Simulation summary

Bi2Au2Na3K (Pm) was studied in r2SCAN+rVV10, where its energy above hull equals 18 meV/atom, its cohesive energy equals 2.55 eV/atom, its density equals 6.79 g/cm³ and its formation energy with spin-orbit coupling equals -0.396 eV/atom. Within DFT-r2SCAN, CeLi2K2O4 (C2/m) is found to have an energy above hull of 23 meV/atom, a cohesive energy of 4.64 eV/atom and a density of 3.81 g/cm³. Within r2SCAN+U, VTiO3 (P1) is found to have an energy above hull of 29 meV/atom and a density of 4.67 g/cm³. Fr2ZnF6 (Fm-3m) was studied in DFT-r2SCAN, where its energy above hull equals 0.0 meV/atom, its density equals 5.39 g/cm³ and its formation energy with spin-orbit coupling equals -2.230 eV/atom.